{"compound": "Au3P11", "space_group": "No. 8", "method": "DFT-r2SCAN", "maximum e_33 over all directions [C m⁻²]": 0.45, "maximum longitudinal piezoelectric strain constant [pC/N]": 4.5, "largest shear piezoelectric modulus d [pC/N]": 4.5, "hydrostatic d coefficient magnitude [pC/N]": 3.7, "maximum longitudinal piezoelectric voltage coefficient [mV m/N]": 34.4, "largest squared electromechanical coupling coefficient for thickness vibration [%]": 1.4}
{"compound": "RuTiTe", "space_group": "No. 216", "method": "DFT-r2SCAN", "maximum e_33 over all directions [C m⁻²]": 1.76, "maximum longitudinal piezoelectric strain constant [pC/N]": 15.2, "largest shear piezoelectric modulus d [pC/N]": 26.3, "hydrostatic d coefficient magnitude [pC/N]": 0.0, "maximum longitudinal piezoelectric voltage coefficient [mV m/N]": 50.6, "largest squared electromechanical coupling coefficient for thickness vibration [%]": 4.8}